Simulation summary

r2SCAN run on NaAg2RhF6 in R-3 (remark: has imaginary modes) finished: lowest phonon frequency ω_min (imaginary shown as negative) = -20 cm-1, maximum phonon frequency = 564 cm-1, frequency of the highest longitudinal optical (LO) mode at the Γ point = 564 cm-1
HSE06 run on monoclinic BiNaSSe in C2/m finished: calculated Eg^dir = 1.12 eV, calculated fundamental gap including spin–orbit effects = 0.55 eV
LDA run on monoclinic cadmium tin zinc telluride CdSnZn2Te4 in C2/m finished: volume = 25.1 Å³ per atom
PBE0 run on monoclinic Ge2Sb4SeTe7 in Pm, neutral Te vacancy (VTe) (site 6 of 7), 28 atoms per supercell (remark: doubtful) finished: calculated largest energy gap near the Fermi level = 0.487 eV, calculated E_gap (HOMO-LUMO) = 0.487 eV
r2SCAN run on rhombohedral HfTi2Zn9 intermetallic in R-3m finished: abs(CQ) for Ti = 0.759 MHz, position of the highest-frequency peak in the titanium NQR spectrum = 0.163 MHz
r2SCAN+rVV10 run on monoclinic sodium magnesium uranium telluride Na3Mg2UTe6 in C2/m finished: calculated Eg^dir = 0.91 eV, calculated fundamental gap including spin–orbit effects = 0.81 eV
r2SCAN run on triclinic silver bismuth vanadium oxide AgBiVO5 in P-1 finished: B/G ratio = 2.33, longitudinal wave velocity = 3.78 km/s, transverse elastic wave velocity vt = 1.98 km/s, mean sound speed = 2.21 km/s, Debye temperature (ΘD) = 270 K, minimum lattice thermal conductivity = 0.72 W/m-K
PET-MAD-S 1.6 (machine-learned potential) run on MgAg2F8 in I422 finished: lowest zone-centre optic mode frequency (negative when imaginary) = 52.49 cm-1
r2SCAN run on orthorhombic Al8CdNi6SiTb2 in Cmmm finished: volume = 15.1 Å³ per atom
r2SCAN+rVV10 and r2SCAN run on orthorhombic zirconium triselenide in Cmcm finished: Frohlich constant for electrons = 0.457, electron-polaron binding energy Eb = 13 meV, effective mass of the electron polaron = 0.39 m₀, average ħω_LO = 27 meV
PBEsol run on BaBiO2Cl in I4mm (remark: without LO-TO splitting) finished: top zone-centre optical mode = 422 cm-1
r2SCAN+rVV10 run on chalcopyrite zinc silicon diarsenide finished: K0 = 80 GPa
r2SCAN run on monoclinic lanthanum europium aluminum oxide LaEuAl3O7 in P21 finished: electron effective mass = 0.52 m₀
HSE06 run on monoclinic C5H10Cl2O2 in Cc finished: calculated band-gap energy = 7.15 eV
HSE06+D3 run on Ho2PoS2 in Immm (remark: 4f levels left out) finished: calculated band-gap energy = 2.06 eV
r2SCAN run on BaIr3Sn2 in P6/mmm finished: bare intraband plasma frequency ħω_p = 4.75 eV, minimum unscreened plasma energy over polarizations = 2.81 eV, lowest plasmon frequency = 12.07 eV, Q_LSP (−ε′/ε″) at 633 nm = 0.17, solar energy absorption of an opaque layer = 38 %, luminous transmittance of a 10 nm thick film = 34 %